Computed values

Formula, Symmetry, System, Theory, "ω_log (r2SCAN, with any SOC correction) [meV]", λ × mean-squared phonon energy [meV²]
K3Ag, "C2/m, No. 12", spin-orbit: if heavy, r²SCAN, 5.1, 10